Computed values

SOGGA gives Cd9SnSe8 (Cm) (near configuration) (remark: doubtful: it includes the strain energy of another functional's geometry) a pair interaction energy E_int (negative values indicate attraction) of -1.738 eV.

r²SCAN+SOC gives Sr8Cu7Pd (P-6m2) (far pair) (remark: doubtful: it includes the strain energy of another functional's geometry) a pair interaction energy E_int (negative values indicate attraction) of 0.089 eV.